{"compound": "Ta2W2Ti", "space_group": "P-1", "method": "PET-OMat-S (machine-learned potential)", "cell volume V (Z = 1) [Å³]": 85.25}
{"compound": "rock-salt YSb", "space_group": "Fm-3m", "method": "SCAN", "cell volume V (8 atoms) [Å³]": 235.9}